DFT results

DFT (r2SCAN) gives LaZnGa4 (Cmcm) an average Bader charge of La of 1.38 e, an average Bader charge of Zn of -0.18 e and an average Bader charge of Ga of -0.30 e.
DFT (r2SCAN) gives CaPdAuGe (P4/nmm) an average Bader charge of Ca of 1.43 e, an average Bader charge of Pd of -0.54 e, an average Bader charge of Au of -0.83 e and an average Bader charge of Ge of -0.07 e.